Computed values

When Ti$_{3}$MoRh$_{2}$ in P4/mmm, No. 123 is calculated with DFT (r2SCAN), the R at λ = 450 nm is 50 %, the R at λ = 550 nm is 56 %, the R at λ = 633 nm is 61 % and the R at λ = 650 nm is 61 %.
When BaPdIn6 in P4/mmm is calculated with DFT (r2SCAN), the R at λ = 450 nm is 63 %, the R at λ = 550 nm is 61 %, the R at λ = 633 nm is 60 % and the R at λ = 650 nm is 59 %.